Calculated properties

L1₀-ordered AgAu | DFT (r2SCAN) | unit cell volume: 34.72 Å³ | number of formula units Z: 1 | volume per atom: 17.36 Å³